Computed values

Task: estimate the PBEsol result for NiPtSi₄ (R3̄m, No. 166).
Answer: cell volume (hexagonal axes, 36 atoms) 524.7 Å³

Q: What does PBEsol give for CsNiS₂ (Immm, No. 71)?
A: The cell volume is 418.3 Å³ and the number of formula units Z is 4.

Q: What does TM give for Ta3Ru4Al (P4/mmm)?
A: The cell volume (Z = 1) is 120.8 Å³.

Task: estimate the r2SCAN+D3(BJ) result for SnSiS2Te2 (P21).
Answer: cell volume 382.3 Å³ and number of atoms in the cell 12

Task: estimate the PBE result for AlO₆Sr₂Ta (R3̄, No. 148).
Answer: cell volume (hexagonal axes) 363.3 Å³, number of formula units Z 3 and volume per atom 12.11 Å³

Q: What does PBEsol give for CuSn₂ (Fm3̄m, No. 225)?
A: The cell volume is 260.4 Å³ and the number of formula units Z is 4.

Q: What does r2SCAN give for Co₂KP₂ (I4/mmm, No. 139)?
A: The cell volume (10 atoms) is 175.1 Å³ and the volume per atom is 17.51 Å³.

Q: What does TM give for Pb2SnSTe2 (Imm2)?
A: The cell volume is 363.0 Å³ and the number of atoms in the cell is 12.

Q: What does PBE give for GaS₁₀Sb₄V (Cm, No. 8)?
A: The cell volume is 821.2 Å³, the number of atoms in the cell is 32 and the volume per atom is 25.66 Å³.

Q: What does PBE give for Zn2SiO4 (I4/mmm)?
A: The cell volume (14 atoms) is 133.8 Å³.

Q: What does PBE give for BaN₂Ti (P6̄m2, No. 187)?
A: The cell volume is 74.37 Å³ and the number of atoms in the cell is 4.

Task: estimate the PET-OMAD-S (machine-learned potential) result for PTa (I4₁md, No. 109).
Answer: cell volume (8 atoms) 123.6 Å³

Q: What does PBEsol give for AuO₂Rb (C2/m, No. 12)?
A: The cell volume (8 atoms) is 146.1 Å³ and the volume per atom is 18.26 Å³.

Q: What does HSE06 give for Cu₃NbSe₄ (I4̄2m, No. 121)?
A: The cell volume (16 atoms) is 355.8 Å³.

Task: estimate the r2SCAN+SOC result for HfN₄Nb₂V (P3m1, No. 156).
Answer: cell volume (Z = 1) 82.96 Å³ and volume per atom 10.37 Å³

Q: What does optB88-vdW give for GeBiSbTe4 (I-4m2)?
A: The cell volume is 466.2 Å³ and the number of formula units Z is 2.